{"formula": "tetragonal BiSn", "sg": "#119", "xc": "r2SCAN+rVV10", "mean net atomic charge of Sn from Bader analysis [e]": 0.10, "mean net atomic charge of Bi from Bader analysis [e]": -0.10}
{"formula": "hexagonal Fe₃GaSn₂", "sg": "#191", "xc": "r2SCAN", "mean net atomic charge of Fe from Bader analysis [e]": -0.01, "mean net atomic charge of Ga from Bader analysis [e]": 0.03, "mean net atomic charge of Sn from Bader analysis [e]": 0.01}
{"formula": "trigonal Bi₂BrClTe₂", "sg": "#156", "xc": "r2SCAN+rVV10", "mean net atomic charge of Bi from Bader analysis [e]": 1.03, "mean net atomic charge of Te from Bader analysis [e]": -0.40, "mean net atomic charge of Br from Bader analysis [e]": -0.59, "mean net atomic charge of Cl from Bader analysis [e]": -0.68}
{"formula": "Mg2Pd2Sn", "sg": "Immm", "xc": "r2SCAN", "mean net atomic charge of Mg from Bader analysis [e]": 1.58, "mean net atomic charge of Pd from Bader analysis [e]": -1.48, "mean net atomic charge of Sn from Bader analysis [e]": -0.20}